{"compound": "AgAsMoO₆", "space_group": "#19", "method": "r2SCANh", "unit-cell volume [Å³]": 996.5, "number of atoms in the cell": 72}
{"compound": "CePO4", "space_group": "P21/c", "method": "RPBE", "unit-cell volume [Å³]": 322.1, "number of formula units Z": 4}
{"compound": "Mo₂NbS₁₀Sn₂", "space_group": "#164", "method": "rVV10", "unit-cell volume [Å³]": 311.8, "number of formula units Z": 1, "volume per atom [Å³]": 20.78}
{"compound": "GeI₃Na", "space_group": "#221", "method": "PET-OMat-S (machine-learned potential)", "unit-cell volume (Z = 1) [Å³]": 208.2, "volume per atom [Å³]": 41.63}
{"compound": "cubic tricopper nitride", "method": "DFT-LDA", "unit-cell volume (4 atoms) [Å³]": 51.52}
{"compound": "rocksalt baria", "method": "GGA-PBEsol", "unit-cell volume (8 atoms) [Å³]": 167.4}
{"compound": "Br₃I₃La₂", "space_group": "#174", "method": "MACE-MPA-0 (machine-learned potential)", "unit-cell volume [Å³]": 292.6, "number of formula units Z": 1}
{"compound": "Ag₈SrTe₆", "space_group": "#148", "method": "r2SCAN+rVV10", "unit-cell volume (hexagonal axes, Z = 3) [Å³]": 1195}
{"compound": "BaRuSb", "space_group": "P4/nmm", "method": "GGA-PBEsol", "unit-cell volume (6 atoms) [Å³]": 162.4}
{"compound": "V2Cr3Si", "space_group": "P42/mmc", "method": "r²SCAN", "unit-cell volume [Å³]": 288.7, "number of atoms in the cell": 24}
{"compound": "GeMn₆Zn", "space_group": "#187", "method": "GGA-PBEsol", "unit-cell volume (8 atoms) [Å³]": 89.73, "volume per atom [Å³]": 11.22}
{"compound": "TaNb6", "space_group": "I4/mmm", "method": "GFN1-xTB (tight binding)", "unit-cell volume [Å³]": 262.8, "number of formula units Z": 2, "volume per atom [Å³]": 18.77}
{"compound": "Hf2TiRuN4", "space_group": "Pmmm", "method": "PET-OMat-S (machine-learned potential)", "unit-cell volume [Å³]": 86.46, "number of formula units Z": 1}
{"compound": "B1-MoN", "space_group": "Fm-3m", "method": "optB88-vdW", "unit-cell volume (Z = 4) [Å³]": 83.07}
{"compound": "AcKPo₂", "space_group": "#164", "method": "r2SCAN+rVV10", "unit-cell volume (4 atoms) [Å³]": 175.9, "volume per atom [Å³]": 43.98}
{"compound": "S₄SeSn₃Te", "space_group": "#156", "method": "PBE+D3(BJ)", "unit-cell volume (Z = 1) [Å³]": 217.9}
{"compound": "Ba₂BiO₆Ta", "space_group": "#123", "method": "GGA-PBE", "unit-cell volume [Å³]": 162.9, "number of atoms in the cell": 10}
{"compound": "body-centered cubic elemental tantalum", "method": "GGA-PBE", "unit-cell volume (2 atoms) [Å³]": 36.58}
{"compound": "Ni3Sn-type CdMg₃", "method": "r²SCAN", "unit-cell volume [Å³]": 170.2, "number of formula units Z": 2, "volume per atom [Å³]": 21.28}
{"compound": "CoNb₃", "space_group": "#225", "method": "r²SCAN", "unit-cell volume (Z = 4) [Å³]": 253.9, "volume per atom [Å³]": 15.87}
{"compound": "Cu₃Ni₉Ta₄", "space_group": "#25", "method": "r²SCAN", "unit-cell volume (Z = 1) [Å³]": 195.7}
{"compound": "KNaAsH", "space_group": "P3m1", "method": "PET-OMAD-S (machine-learned potential)", "unit-cell volume [Å³]": 95.67, "number of atoms in the cell": 4}
{"compound": "LiCr5S8", "space_group": "P-1", "method": "r²SCAN", "unit-cell volume [Å³]": 233.8, "number of atoms in the cell": 14}
{"compound": "CaPt₂ScTi", "space_group": "#119", "method": "vdW-DF", "unit-cell volume (Z = 2) [Å³]": 221.2, "volume per atom [Å³]": 22.12}